LiMgPt₂ in I4/mmm by DFT (r2SCAN) => net moment 0.00 μB/formula unit
BaO₅Sr₄ in I4/m by DFT (r2SCAN) => net moment 0.00 μB/formula unit
Cu7Fe in I4/mmm by optB88-vdW => net moment 0.00 μB/formula unit
F₇Fe₂K in Cmmm by PBE+U => net moment 0.00 μB/formula unit